Computed values

| Crystal | Space group | Theory | Result |
|---|---|---|---|
| monoclinic BrI3Zr2 | Cm | r2SCAN with spin-orbit coupling | spin splitting at the top of the valence band with the r2SCAN meta-GGA 10 meV; CBM spin splitting (r2SCAN) 2 meV; r2SCAN VBM valley splitting 10 meV |
| Ba2IrH5 | I4mm | r2SCAN with spin-orbit coupling | spin splitting at the top of the valence band with the r2SCAN meta-GGA 44 meV; CBM spin splitting (r2SCAN) 2 meV; r2SCAN VBM valley splitting 44 meV |
| monoclinic AuSbSi | Cc | r2SCAN with spin-orbit coupling | spin splitting at the top of the valence band with the r2SCAN meta-GGA 40 meV; CBM spin splitting (r2SCAN) 45 meV; r2SCAN VBM valley splitting 40 meV |
| WSe3Br6 | R-3 | r2SCAN with spin-orbit coupling | spin splitting at the top of the valence band with the r2SCAN meta-GGA 0.000 meV; r2SCAN-calculated Rashba SOC parameter α of the VB edge 0.00 eV Å; CBM spin splitting (r2SCAN) 0.000 meV; α_R (CBM, r2SCAN) 0.00 eV Å; r2SCAN VBM valley splitting 0.000 meV |
| tetragonal magnesium indium telluride | I-42m | r2SCAN with spin-orbit coupling | spin splitting at the top of the valence band with the r2SCAN meta-GGA 1 meV; r2SCAN-calculated Rashba SOC parameter α of the VB edge 0.18 eV Å; CBM spin splitting (r2SCAN) 2 meV; α_R (CBM, r2SCAN) 0.25 eV Å; single-axis share of the spin texture at the conduction band minimum in r²SCAN 50 % |